First-principles data

cristobalite-type boron arsenate in I4̄, #82, F substituting for O (F_{O}), at the chemical potential limit most favorable to the defect / r2SCAN with HSE06 band edges (remark: further charges may be stable) / E_form at the VBM (q = +1) -2.11 eV / E_form at the VBM (q = 0) 1.90 eV / E_form at the VBM (q = -1) 5.78 eV
Al₂Mg₂S₅ in P3̄m1, #164, S vacancy (V_{S}), 1a site at x = 0, y = 0, z = 0, growth conditions giving the lowest defect formation energy / r2SCAN+rVV10 with HSE06 band edges / E_form at the VBM (q = +2) -2.17 eV
SnIn₂MgAs₄ in I4̄2m, #121, O substituting for As (O_{As}), at the chemical potential limit most favorable to the defect / r2SCAN+rVV10 with HSE06 band edges / E_form at the VBM (q = +1) 2.70 eV / E_form at the VBM (q = 0) 3.53 eV / E_form at the VBM (q = -1) 4.05 eV / E_form at the VBM (q = -2) 5.93 eV
Ga₂AgAsSe₂ in I4̄m2, #119, As-on-Se antisite defect (As_{Se}), at the chemical potential limit most favorable to the defect / r2SCAN+rVV10 with HSE06 band edges (remark: further charges may be stable) / E_form at the VBM (q = 0) 0.45 eV / E_form at the VBM (q = -1) 1.29 eV
Co₅Ta₄As₅ in I4̄, #82, Co vacancy (V_{Co}), 8g position, fractional coordinates 0.11, 0.71, 0.49, growth environment where the defect forms most readily / r2SCAN with HSE06 band edges / E_form at the VBM (q = +1) -0.05 eV / E_form at the VBM (q = 0) 1.44 eV / E_form at the VBM (q = -1) 3.10 eV
VTl₃Se₄ in I4̄3m, #217, Tl-on-Se antisite defect (Tl_{Se}), at the chemical potential limit most favorable to the defect / r2SCAN+rVV10 with HSE06 band edges / E_form at the VBM (q = +3) -0.65 eV / E_form at the VBM (q = +2) -0.75 eV / E_form at the VBM (q = +1) 0.33 eV / E_form at the VBM (q = 0) 2.38 eV
palladium nitrate (Pd(NO₃)₂) in P2₁/c, #14, F substituting for O (F_{O}), Wyckoff position 4e at (0.03, 0.19, 0.21), chemical potentials fixed by the host's decomposition products / r2SCAN+rVV10 with HSE06 band edges (remark: further charges may be stable) / E_form at the VBM (q = 0) 1.48 eV / E_form at the VBM (q = -1) 3.49 eV
InY₃O₆ in R3̄, #148, Y vacancy (V_{Y}), at the chemical potential limit most favorable to the defect / r2SCAN with HSE06 band edges / E_form at the VBM (q = +2) 3.95 eV / E_form at the VBM (q = +1) 4.85 eV / E_form at the VBM (q = 0) 5.98 eV / E_form at the VBM (q = -2) 8.69 eV / E_form at the VBM (q = -3) 10.98 eV
ZrBa₂S₄ in I4/mmm, #139, K substituting for Ba (K_{Ba}), at the chemical potential limit most favorable to the defect / r2SCAN+rVV10 with HSE06 band edges (remark: The perfect crystal gains by a distortion that a defect or a carrier set off in another calculation, so it is probably unstable at 0 K, and these numbers are for the undistorted form) / E_form at the VBM (q = -1) 1.31 eV
2H beta-gallium selenide, Se vacancy (V_{Se}), at the chemical potential limit most favorable to the defect / r2SCAN+rVV10 with HSE06 band edges / E_form at the VBM (q = +2) 2.42 eV / E_form at the VBM (q = +1) 2.13 eV / E_form at the VBM (q = 0) 1.73 eV / E_form at the VBM (q = -1) 2.81 eV / E_form at the VBM (q = -2) 4.28 eV
rubidium molybdenyl iodate (RbMoO₃(IO₃)) in Pna2₁, #33, Sr substituting for Rb (Sr_{Rb}), reservoirs: phases into which the host would decompose / r2SCAN with HSE06 band edges (remark: further charges may be stable) / E_form at the VBM (q = +1) -0.62 eV / E_form at the VBM (q = 0) 2.16 eV
LiInSe2 in Pna21, Se vacancy, site 4a at 0.08 0.63 0.38, in the growth that favours it most / r2SCAN+rVV10 with HSE06 band edges / E_form at the VBM (q = +2) -0.70 eV / E_form at the VBM (q = +1) 0.51 eV / E_form at the VBM (q = 0) 1.12 eV / E_form at the VBM (q = -1) 3.58 eV / E_form at the VBM (q = -2) 6.23 eV
Ruddlesden-Popper ZrBa₂O₄ in I4/mmm, #139, N substituting for O (N_{O}), Wyckoff position 4c at (0, 0.5, 0), growth conditions giving the defect its lowest formation energy / r2SCAN with HSE06 band edges (remark: further charges may be stable) / E_form at the VBM (q = +3) -2.25 eV / E_form at the VBM (q = +2) -1.16 eV / E_form at the VBM (q = 0) 1.77 eV / E_form at the VBM (q = -1) 3.64 eV
aluminum antimonide (AlSb), Be substituting for Al (Be_{Al}), at the chemical potential limit most favorable to the defect / r2SCAN+rVV10 with HSE06 band edges / E_form at the VBM (q = 0) 0.80 eV / E_form at the VBM (q = -1) 0.86 eV
cerussite (PbCO3) in Pnma, Li on Pb's site, in the growth that favours it most / r2SCAN with HSE06 band edges (remark: further charges may be stable) / E_form at the VBM (q = 0) 1.43 eV / E_form at the VBM (q = -1) 2.73 eV
rhombohedral bismuth triiodide, Eu substituting for Bi (Eu_{Bi}), reservoirs: phases into which the host would decompose / r2SCAN+rVV10 with HSE06 band edges (remark: further charges may be stable) / E_form at the VBM (q = +2) 1.19 eV / E_form at the VBM (q = +1) 0.90 eV / E_form at the VBM (q = 0) 0.79 eV / E_form at the VBM (q = -1) 2.07 eV